Computed values

Calculations on tetragonal RuInSn [P4/nmm, tetragonal] with r2SCAN yield an intensity reflection coefficient at 450 nm of 46 %, an intensity reflection coefficient at 550 nm of 40 %, an intensity reflection coefficient at 633 nm of 44 % and an intensity reflection coefficient at 650 nm of 45 %.